{"formula": "tetragonal NaBSe2", "sg": "I-42d, #122", "xc": "PET-OMat-S (machine-learned potential)", "lowest zone-center optical phonon frequency (negative if imaginary) [cm⁻¹]": 72.54}
{"formula": "orthorhombic Pb3O4", "sg": "Pbam, #55", "xc": "r²SCAN", "lowest zone-center optical phonon frequency (negative if imaginary) [cm⁻¹]": 31.53, "orientationally averaged electronic relative permittivity εr,∞": 5.906, "static refractive index n(0) averaged over directions": 2.430, "observed": "Pb3O4 (minium): refractive index = 2.42 (at 589 nm, single listed value)"}